Computed values

| formula | symmetry | case | method | remark | result | experiment |
|---|---|---|---|---|---|---|
| rutile SnO₂ | - | -0.75% (100) biaxial strain | HSE06 | - | lattice parameter c 3.165 Å; density ρ 6.981 g cm⁻³; average nearest-neighbor distance 2.052 Å; minimum first-shell distance around O 2.052 Å; first-shell O bond distance (max.) 2.059 Å; lattice strain Δd/d_0 of the (100) planes 0.954 % | unstrained SnO2 (cassiterite, P42/mnm): density 6.95 g/cm³ (single crystal); unstrained SnO2 (rutile, P42/mnm): a = 4.737, c = 3.186 Å (low temperature) |
| stannite-type SnCdCu₂Se₄ | - | uniaxial [100] strain of -1% | r²SCAN | - | lattice parameter c 11.52 Å; density ρ 5.702 g cm⁻³; average nearest-neighbor distance 2.471 Å; minimum first-shell distance around Cu 2.420 Å; first-shell Cu bond distance (max.) 2.421 Å; mean lateral strain ε_lat 0.410 % | unstrained SnCdCu2Se4 (stannite, I-42m): a = 5.831, c = 11.394 Å (300 K), density 5.77 g/cm³ (298 K) |
| WMoHfC₂ | R3m | - | r²SCAN | doubtful: two programs disagree under PBEsol | lattice parameter c 21.96 Å | - |
| Fe2RuIn3 | P4/mmm | - | PBEsol | doubtful | lattice parameter c 8.906 Å | - |